Calculated properties

- Na3Tl2NbSe6 in C2/m: r2SCAN+rVV10 bare intraband plasma frequency ħω_p 1.89 eV, lowest of the three principal unscreened plasma energies 0.27 eV, energy of the lowest-lying plasmon 15.01 eV, solar absorptance α_s (opaque) 62 %, T_lum (film thickness 10 nm) 56 %, width of the hyperbolic frequency range 0.43 eV
- orthorhombic ordered LaMg0.5Zn2.5 in Cmcm, orthorhombic: r2SCAN bare intraband plasma frequency ħω_p 2.70 eV, lowest of the three principal unscreened plasma energies 1.98 eV, energy of the lowest-lying plasmon 11.90 eV, plasmonic FOM (−Re ε/Im ε) at 633 nm 0.18, solar absorptance α_s (opaque) 36 %, T_lum (film thickness 10 nm) 24 %
- monoclinic NiCu2Au2 in C2/m, monoclinic: r2SCAN bare intraband plasma frequency ħω_p 6.35 eV, lowest of the three principal unscreened plasma energies 6.27 eV, plasmonic FOM (−Re ε/Im ε) at 633 nm 0.56, solar absorptance α_s (opaque) 33 %, T_lum (film thickness 10 nm) 26 %, width of the hyperbolic frequency range 0.00 eV
- tetragonal La3MgAg2 in P4/mmm, tetragonal: r2SCAN bare intraband plasma frequency ħω_p 3.83 eV, lowest of the three principal unscreened plasma energies 3.63 eV, energy of the lowest-lying plasmon 10.45 eV, plasmonic FOM (−Re ε/Im ε) at 633 nm 0.37, solar absorptance α_s (opaque) 40 %, T_lum (film thickness 10 nm) 31 %
- rhombohedral BaMgAg2 in R-3m, rhombohedral: r2SCAN bare intraband plasma frequency ħω_p 4.94 eV, lowest of the three principal unscreened plasma energies 3.42 eV, energy of the lowest-lying plasmon 7.67 eV, plasmonic FOM (−Re ε/Im ε) at 633 nm 1.4, solar absorptance α_s (opaque) 32 %, T_lum (film thickness 10 nm) 55 %
- tetragonal SrNiPN in P4/nmm, tetragonal: r2SCAN bare intraband plasma frequency ħω_p 3.63 eV, lowest of the three principal unscreened plasma energies 1.75 eV, energy of the lowest-lying plasmon 1.67 eV, width of the transparent region above the plasmon frequency 0.12 eV, solar absorptance α_s (opaque) 59 %, T_lum (film thickness 10 nm) 66 %
- hexagonal Sc6AlSn2 in P-62m, hexagonal: r2SCAN bare intraband plasma frequency ħω_p 1.83 eV, lowest of the three principal unscreened plasma energies 1.36 eV, energy of the lowest-lying plasmon 13.86 eV, plasmonic FOM (−Re ε/Im ε) at 633 nm 0.12, solar absorptance α_s (opaque) 51 %, T_lum (film thickness 10 nm) 31 %
- orthorhombic BaAgIn2Ge in Imm2, orthorhombic: r2SCAN bare intraband plasma frequency ħω_p 3.79 eV, lowest of the three principal unscreened plasma energies 2.79 eV, energy of the lowest-lying plasmon 11.15 eV, solar absorptance α_s (opaque) 45 %, T_lum (film thickness 10 nm) 21 %, width of the hyperbolic frequency range 0.07 eV
- tetragonal Pt12In3Sb in P4/mmm, tetragonal: r2SCAN bare intraband plasma frequency ħω_p 2.68 eV, lowest of the three principal unscreened plasma energies 2.04 eV, energy of the lowest-lying plasmon 22.49 eV, plasmonic FOM (−Re ε/Im ε) at 633 nm 0.05, solar absorptance α_s (opaque) 39 %, T_lum (film thickness 10 nm) 13 %
- tetragonal SrMg4Au2 in P42/mnm, tetragonal: r2SCAN bare intraband plasma frequency ħω_p 4.68 eV, lowest of the three principal unscreened plasma energies 4.17 eV, energy of the lowest-lying plasmon 9.41 eV, plasmonic FOM (−Re ε/Im ε) at 633 nm 1.1, solar absorptance α_s (opaque) 25 %, T_lum (film thickness 10 nm) 27 %
- Y4SiSbTe2 in P2/m: r2SCAN+rVV10 bare intraband plasma frequency ħω_p 3.45 eV, lowest of the three principal unscreened plasma energies 3.29 eV, energy of the lowest-lying plasmon 0.93 eV, width of the transparent region above the plasmon frequency 0.18 eV, solar absorptance α_s (opaque) 62 %, T_lum (film thickness 10 nm) 40 %
- LaCuAl3 in I-4m2: r2SCAN bare intraband plasma frequency ħω_p 4.27 eV, lowest of the three principal unscreened plasma energies 3.65 eV, energy of the lowest-lying plasmon 13.58 eV, solar absorptance α_s (opaque) 42 %, T_lum (film thickness 10 nm) 18 %, width of the hyperbolic frequency range 0.00 eV